With r2SCAN, we obtain for Au2CdGeTe4 (Pmm2) a density of states within about 0.4 eV of the Fermi level of 0.297 states/eV per atom and an energy relative to the I-42m order of 22.93 meV/atom.

Calculations on BiZnF5 (C2/c) with r2SCAN shifted to the HSE06 gap+SOC yield an onset of direct absorption at 1 per μm of 4.79 eV, a calculated onset above band gap of 0.03 eV, an onset of direct absorption at 10 per μm of 4.95 eV, a direct absorption at 589 nm of 0.00 per μm and an efficiency of an ideal solar cell 0.5 μm thick by direct absorption of 0.0 %.